orthorhombic Pt3Co in Cmmm; r2SCAN + spin-orbit coupling; magneto-crystalline anisotropy energy density K_MCA 1.56 MJ/m³; magnetic anisotropy ΔE 0.57 meV per magnetic atom; magnetocrystalline anisotropy field μ₀H_A 6.4 T; magnetic hardness parameter κ 2.29; upper limit of the energy product 74 kJ/m³; spin magnetisation 0.61 T [observed: Co0.25Pt0.75 (alloy, disordered fcc, Fm-3m): magnetic anisotropy constant 0.25 MJ/m³ (perpendicular anisotropy energy, (111)-textured 200 Å-class film grown at 200 °C on Pt underlayer); Pt3Co (Pm-3m): saturation magnetisation 0.377 T]
Fe5Co6Zn in Immm; r2SCAN + spin-orbit coupling; magneto-crystalline anisotropy energy density K_MCA 0.041 MJ/m³; magnetic anisotropy ΔE 0.0032 meV per magnetic atom; magnetocrystalline anisotropy field μ₀H_A 0.050 T; magnetic hardness parameter κ 0.11; upper limit of the energy product 80 kJ/m³; spin magnetisation 2.05 T